First-principles data

crystal; symmetry; system; functional; optical-to-electrical conversion efficiency under 520 nm laser irradiation [%]; V_oc under 520 nm laser irradiation [V]; I_sc per watt of incident laser power at 520 nm [mA/W]; fill factor under 520 nm laser illumination [%]
chalcopyrite ZnGeP2; I-42d; light: 520, lifetime: 1, gap: HSE06, bands: semilocal; a photovoltaic cell's simulation (drift-diffusion, with HSE06's gap and AMSET on r2SCAN's bands); 30.0; 1.27; 331; 71